Calculated properties

Experimentally, BiPdTe (C2) has a band gap of 0 eV (a metal, no gap). At the r2SCAN+rVV10 level, BiPdTe (Pmn21) shows a theoretical band gap of 0.00 eV.
According to DFT (r2SCAN), Al20 Cu3 Sb21 (P1, triclinic) has a theoretical band gap of 0.84 eV.
According to DD-r2SCANH with spin-orbit coupling, Al1 Na1 Te2 (I4/mcm, tetragonal) has a theoretical band gap of 2.37 eV.
According to DFT (r2SCAN), Ir1 Mg3 O6 (R-3, rhombohedral) (ε_biax = +1% in the (0001) plane) has a theoretical band gap of 0.00 eV.
At the DFT (r2SCAN) level, Ag2CuAlO4 (P2/m) shows a theoretical band gap of 0.53 eV.
At the r2SCAN+U level, NiFe2O4 (P4122) shows a theoretical band gap of 2.07 eV.
According to SG4, NbS (niobium monosulfide) (P-6m2, hexagonal) (ε_biax = +2.25% in the (0001) plane) has a theoretical band gap of 0.00 eV.
According to hybrid DFT (HSE06), Ag6 Se8 Ta1 V1 (P-4m2, tetragonal) has a theoretical band gap of 1.67 eV.
At the r2SCAN+rVV10 level, Co1 Te6 V2 (C2/m, monoclinic) shows a theoretical band gap of 0.00 eV.
According to HSEsol, L12 TiPd3 (ε_biax = -1% in the (111) plane) has a theoretical band gap of 0.00 eV.
At the hybrid DFT (HSE06) level, As3 Bi1 P2 Sc6 (C2/m, monoclinic) shows a theoretical band gap of 0.00 eV.
According to DFT (PBEsol), Zr2CoPdSi2 (C2/m) has a theoretical band gap of 0.00 eV.
According to hybrid DFT (HSE06), Bi2Mg8Te5 (I-4m2) has a theoretical band gap of 1.47 eV.
According to hybrid DFT (HSE06), CrTi3P4 (P2/m) (remark: not the ground state) has a theoretical band gap of 0.00 eV.
At the r2SCAN+rVV10 level, As1 Ba6 S4 (Cmcm, orthorhombic) shows a theoretical band gap of 0.00 eV.
At the revTPSS level, In1 Ru4 Sc3 (Im-3m, cubic) shows a theoretical band gap of 0.00 eV.
According to hybrid DFT (HSE06), Ni1 Ru1 Sn1 Zn1 (F-43m, cubic) has a theoretical band gap of 0.00 eV.
According to hybrid DFT (HSE06), a random alloy of ZnSnAs1.25P0.75 (I-42d, tetragonal) has a theoretical band gap of 1.10 eV.
At the RS-DDH level, Al1 Na1 S2 (P-3m1, trigonal) shows a theoretical band gap of 4.05 eV.
At the hybrid DFT (HSE06) level, Li1 Lu2 O6 Ru1 (C2/m, monoclinic) shows a theoretical band gap of 2.10 eV.
According to hybrid DFT (HSE06), Al4 Ir1 Ni2 Pt1 (I4mm, tetragonal) (+3% uniaxial deformation along [110]) has a theoretical band gap of 0.00 eV.
According to hybrid DFT (HSE06), Cd1 Mg2 O4 Zn1 (P1, triclinic) (ordered Cm structure) has a theoretical band gap of 3.13 eV.
Experimentally, K4Nb6O17 (Pna21) has a band gap of 3.3 eV (approximate value). At the hybrid DFT (HSE06) level, K4Nb6O17 (Pna21) (on the r2SCAN structure) shows a theoretical band gap of 4.31 eV.
At the hybrid DFT (HSE06) level, ordered Cr3Sn0.5Ge0.5 (P-6m2, hexagonal) (SL with (m, n) = (1, 1)) shows a theoretical band gap of 0.00 eV.
According to hybrid DFT (HSE06), Li4BaSb2 (C2/m) has a theoretical band gap of 0.99 eV.
According to hybrid DFT (HSE06), Hf(SeO4)2 (P-3m1) has a theoretical band gap of 5.90 eV.
At the revPBE level, Fe2 Ga1 Mn1 (Fm-3m, cubic) shows a theoretical band gap of 0.00 eV.
At the DFT (PBEsol) level, Na2ThAs2 (P-3m1) shows a theoretical band gap of 1.21 eV.
According to hybrid DFT (HSE06), Sr2GeO4 (strontium orthogermanate) (I4/mmm, tetragonal) (ε_biax = -1% in the (001) plane) has a theoretical band gap of 4.70 eV.
At the DFT (r2SCAN) level, NaFeCuAsTe (P3m1) (remark: without spin-orbit coupling) shows a theoretical band gap of 0.10 eV.
At the hybrid DFT (HSE06) level, CaBeSiO4 (Cm) shows a theoretical band gap of 6.08 eV.
According to HSE06+D3(BJ), Se6 Sn1 Ti2 (P-31m, trigonal) (pressurized to 0.5 GPa) has a theoretical band gap of 0.00 eV.